Calculated properties

r2SCAN+U+rVV10 run on Tl2Mn2Cl7 [C2/m, monoclinic] finished: conventional cell volume (22 atoms) = 553.3 Å³, volume per atom = 25.15 Å³
DFT-PBEsol run on Be3Zn2O5 [R3m, rhombohedral] finished: conventional cell volume (hexagonal axes) = 260.8 Å³, number of formula units Z = 3, volume per atom = 8.694 Å³
DFT-PBEsol run on Ge6Se5Te [C2/m, monoclinic] finished: conventional cell volume = 530.7 Å³, number of atoms in the cell = 24
sX-LDA run on 1T-palladium diselenide [P-3m1, trigonal] finished: conventional cell volume = 55.41 Å³, number of atoms in the cell = 3, volume per atom = 18.47 Å³
DFT-r2SCAN run on LiTlMg6O8 [Fm-3m, cubic] finished: conventional cell volume = 631.7 Å³, number of atoms in the cell = 64
DFT-PBEsol run on ZrSnO4 [C2/c] finished: conventional cell volume (Z = 4) = 273.8 Å³
DFT-HSE06 run on MoCo7 [P-6m2, hexagonal] (remark: doubtful: the run may have ended in a false, metastable or unconverged electronic or spin state) finished: conventional cell volume (8 atoms) = 98.84 Å³
r2SCAN+rVV10 run on YAuSn [R3m, rhombohedral] finished: conventional cell volume (hexagonal axes) = 866.5 Å³, number of atoms in the cell = 36, volume per atom = 24.07 Å³